DFT results

GaHf₃Zr₃TaO₁₆ in #1 by DFT (r2SCAN) → crystallographic density Dx 8.28 g/cm³, crystal binding energy relative to isolated atoms 7.30 eV/atom
ordered Ga₀.₂Al₀.₈P(010) surface in #44, AlP termination above AlP, AlP and AlP, from the bulk band edges by DFT (r2SCAN) → VBM depth below vacuum 5.82 eV
Sn₅(BF₄)F₉ in #14, point defect In_Sn, crystallographic site 4e at (0.38, 0.16, 1.0), synthesis conditions most favoring the defect by r2SCAN+rVV10 with HSE06 band edges → energy of defect formation with the Fermi level at the gap centre 0.59 eV
Cs₂RbAg₃P₂ in #166 by r2SCAN+rVV10 → hole effective mass in the ab plane 1.9 m0, hole effective mass along c 1.1 m0
Li₂Ti₄O₉ in #165 by hybrid DFT (HSE06) → calculated minimum direct band gap 4.73 eV
Cr₃N₂ in #167 by DFT (r2SCAN) → average atomic basin volume of chromium from Bader analysis 10.0 Å^3, average atomic basin volume of nitrogen from Bader analysis 9.6 Å^3
C4H9NO4S in Pc by HSE06+BSE → binding energy Eb of the lowest-energy direct exciton 3.105 eV, refractive index at λ = 589 nm from the Bethe–Salpeter equation 1.689
HgBe₅S₃Se₃ in #156 by hybrid DFT (HSE06) (remark: without LO-TO splitting) → ω_max(Γ) 638 cm^-1
In₅GaP₄Sb₂ in #25, -0.8% biaxial strain parallel to (010) by hybrid DFT (HSE06) → calculated Eg^dir 0.560 eV
KZnMnBr5 in C2/c by r2SCAN+U+rVV10 → absolute value of the nuclear quadrupole coupling constant of zinc 3.37 MHz, highest zero-field quadrupole resonance frequency of the Zn nuclei 0.974 MHz, main component Vzz of the EFG tensor at Mn -3.85 ×10²¹ V/m², Mn-site field-gradient asymmetry parameter 0.46, absolute value of the nuclear quadrupole coupling constant of manganese 30.7 MHz, highest zero-field quadrupole resonance frequency of the Mn nuclei 8.87 MHz
V₃Cr₂Mn in #123 by DFT (r2SCAN) → CIELAB lightness 77, a* 1, colour coordinate b* -4, C* 4
Tl2CaMgBr6 in R-3 by r2SCAN+rVV10 shifted to the HSE06 gap → energy at which direct absorption first reaches 1 per micrometre 4.77 eV, calculated optical absorption onset relative to Eg 0.08 eV, energy at which direct absorption first reaches 10 per micrometre 4.99 eV, direct optical absorption coefficient α at λ = 589 nm 0.00 per μm, ideal solar conversion efficiency of a 0.5 micron thick PV cell without phonon-assisted absorption 0.0 %
KOsOBr₄ in #12, -0.8% uniaxial strain parallel to [001] by vdW-DF-cx → DOS within ~0.2 eV of EF 0.902 states/eV per atom
bismuth sulfate in #14 by hybrid DFT (HSE06) → calculated energy band gap 5.63 eV
Mg3Ag4Ga in I4/mmm by DFT (r2SCAN) → ρλ along the worst axis 22.0 ×10⁻¹⁶ Ω m²
C₂₀H₁₀BF₂N₃S₄ in #2, point defect V_H, on the 2i (0.34, 0.01, 0.49) site by hybrid DFT (HSE06) → ε(0/−) − Ev 1.64 eV, Ec − ε(0/−) 0.75 eV
Zn3TeO6 in R3 by DFT (r2SCAN) → ab-plane effective electron mass 0.27 m0, effective mass of electrons along the crystallographic c axis 0.26 m0
CrNb₂Se₄ in #12 by DFT (r2SCAN) → optical dielectric constant (real part, 633 nm) 9.0, imaginary part of the dielectric function at 633 nm 12
Y₂MgZrO₆ in #14 by DFT (r2SCAN) → r2SCAN gap without SOC 5.05 eV
monazite cerium phosphate by hybrid DFT (HSE06) → maximum magnitude of the atomic-sphere moment μ(Ce) 0.95 μ_B
Cs₂Na₂HgSb₂ in #166 by DFT-PBEsol → C11 19.07 GPa, C12 6.47 GPa, C13 7.94 GPa, C33 29.66 GPa, C44 -2.10 GPa
CdPt₃O₆ in #65 by DFT (r2SCAN) → Cd RMS displacement per axis at 298 K 0.074 Å, Pt RMS displacement per axis at 298 K 0.050 Å, O RMS displacement per axis at 298 K 0.067 Å
Pm3̄m TiRu(100)/Fm3̄m tantalum nitride (100) interface by r2SCAN+rVV10 → work of interfacial separation 5.05 J/m^2, shortest interatomic distance across the interface 1.98 Å, contact potential difference Φ(TiRu) − Φ(TaN) 0.862 eV
Bi₃P in #160 by r2SCAN+rVV10 → main component Vzz of the EFG tensor at P -2.99 ×10²¹ V/m², P-site field-gradient asymmetry parameter 0.00
MgHgZnSe₃ in #8 by PET-OMAD-S (machine-learned potential) → lowest ω_opt(Γ) (< 0 if imaginary) 31.21 cm^-1, lattice thermal conductivity at 300 K, averaged over x, y and z 1.454 W/m·K, average κL at 300 K (isotopically pure) 1.467 W/m·K
Na₅Er₄Si₄O₁₆F in #82 by DFT (r2SCAN) (remark: 4f levels left out) → energy above the convex hull 3 meV per atom, crystallographic density Dx 5.53 g/cm³
HfNb₂Mo₃ in #65, in the unit cell of TiNb₂Mo₃ by MACE-MPA-0 (machine-learned potential) → lowest ω_opt(Γ) (< 0 if imaginary) 114.8 cm^-1
HfV₃Si₂C₆ in #156 by DFT (r2SCAN) → lowest ω_opt(Γ) (< 0 if imaginary) 48.01 cm^-1
CuPaSn2S5 in Cmc21 by r2SCAN+rVV10 → volume 23.5 Å^3/atom
YSc3O8 in Cm, +1.6% biaxial strain in the (010) plane, other dimensions held by DFT-PBEsol → energy relative to the unstrained structure 6.953 meV per atom, average in-plane stress (tensile positive) 6.148 GPa
Yb₂CuGe₄O₁₂ in #2 by r2SCAN+U → number of 5d electrons per ytterbium atom in filled states 1.1, normalized first moment of the occupied Yb 5d projected density of states about the VBM -3.00 eV, number of 4f electrons per ytterbium atom in filled states 13, normalized first moment of the occupied Yb 4f projected density of states about the VBM -1.27 eV, number of 3d electrons per copper atom in filled states 9.2, normalized first moment of the occupied Cu 3d projected density of states about the VBM -3.15 eV
Ag₂CuSn in #123 by DFT-PBEsol → Debye temperature from elastic constants 225.8 K